Simulation summary

Q: What does r²SCAN give for Ca₂TiPt₇P₃ (I4̄m2, no. 119)?
A: The average interband ε₂ between 800 and 2500 nm is 31.